Simulation summary

formula & space group & case & method & remark & result \\
\hline
Ba$_2$Ti$_4$O$_9$F$_2$ & C2/m, no. 12 & Cr substitutional on Ti, site 4i at 0.17 0 0.23, in the growth that favours it most & r²SCAN with HSE06 band edges & further charges may be stable & defect formation energy of the +2 charge state for E$_F$ at the valence band edge -2.67 eV; defect formation energy of the +1 charge state for E$_F$ at the valence band edge -1.35 eV; defect formation energy of the -1 charge state for E$_F$ at the valence band edge 2.91 eV \\
Bi$_{12}$GeO$_{20}$ & I23, no. 197 & F substitutional on O, site 8c at 0.3 0.3 0.3, in the growth that favours it most & r²SCAN with HSE06 band edges & - & defect formation energy of the +1 charge state for E$_F$ at the valence band edge -1.96 eV; defect formation energy of the -1 charge state for E$_F$ at the valence band edge 4.69 eV \\
Ba(OH)Br (barium hydroxybromide) & Pnma, no. 62 & Br-on-O antisite defect, in the growth that favours it most & r²SCAN with HSE06 band edges & - & defect formation energy of the -1 charge state for E$_F$ at the valence band edge 6.46 eV \\
ordered In$_{0.5}$Al$_{0.5}$As & R3m, no. 160 & As self-interstitial, in the growth that favours it most & r²SCAN+rVV10 with HSE06 band edges & - & defect formation energy of the +1 charge state for E$_F$ at the valence band edge 2.33 eV; defect formation energy of the 0 charge state for E$_F$ at the valence band edge 2.74 eV; defect formation energy of the -1 charge state for E$_F$ at the valence band edge 3.46 eV \\
α-BaCu$_2$Se$_2$ & - & Ba vacancy, in the growth that favours it most & r²SCAN with HSE06 band edges & - & defect formation energy of the 0 charge state for E$_F$ at the valence band edge 1.19 eV; defect formation energy of the -1 charge state for E$_F$ at the valence band edge 1.21 eV; defect formation energy of the -2 charge state for E$_F$ at the valence band edge 1.31 eV \\
KTP-type KSnO(PO$_4$) & - & Al substitutional on Sn, site 4a at 0.25 0.75 0.8, in the growth that favours it most & r²SCAN with HSE06 band edges & - & defect formation energy of the -1 charge state for E$_F$ at the valence band edge 3.31 eV \\
NaW$_2$O$_5$(AsO$_4$) & P2$_1$2$_1$2$_1$, no. 19 & N substitutional on O, site 4a at 0.1 0.75 0.2, in the growth that favours it most & r²SCAN with HSE06 band edges & further charges may be stable & defect formation energy of the +1 charge state for E$_F$ at the valence band edge 2.73 eV; defect formation energy of the 0 charge state for E$_F$ at the valence band edge 4.20 eV; defect formation energy of the -1 charge state for E$_F$ at the valence band edge 5.62 eV \\
B-tantalum pentoxide & C2/c, no. 15 & Ir substitutional on Ta, in the growth that favours it most & r²SCAN with HSE06 band edges & - & defect formation energy of the -4 charge state for E$_F$ at the valence band edge 16.85 eV \\